Computed values

Calculations on the (11-20) surface of TiW3 in R-3m with r²SCAN yield a vacuum work function of 4.82 eV. With r²SCAN, we obtain for SnIn2CaBr6 in R3 a r²SCAN energy gap without spin-orbit interaction of 3.03 eV. With r²SCAN, we obtain for AgPd5Sc4 in P4/mmm a C11 of 157 GPa, a C12 of 112 GPa, a C13 of 115 GPa, a C33 of 114 GPa, a C44 of 48.0 GPa and a C66 of 58.9 GPa. Calculations on Ti5Si3(10-11)/Si(001) interface with Te substituted for Si (impurity sheet density 1.69×10¹⁴ cm⁻²) with HSE (remark: a lone dopant may differ; an idealized interface; the same calculation in r2SCAN failed its lab check) yield a ΔΦ_Bn (doped − undoped) of 0.07 eV.